Calculations on the thallium silver lead fluoride TlAgPbF<sub>6</sub> in P4<sub>2</sub>nm with DFT-r2SCAN yield a theoretical minimum direct energy gap of 2.15 eV and a theoretical band-gap energy (incl. SOC) of 2.02 eV. With DFT-HSE06, we obtain for Ba3Cr2TaO9 in Ama2 a theoretical minimum direct energy gap of 1.25 eV and a theoretical band-gap energy (incl. SOC) of 1.01 eV. With DFT-HSE06, we obtain for Sr<sub>2</sub>GaAsSe<sub>5</sub> in Cmc2<sub>1</sub> a theoretical minimum direct energy gap of 2.17 eV and a theoretical band-gap energy (incl. SOC) of 1.66 eV. With r2SCAN+U, we obtain for CdMn<sub>2</sub>(P<sub>2</sub>O<sub>7</sub>)<sub>2</sub> in P-1 a theoretical minimum direct energy gap of 1.74 eV.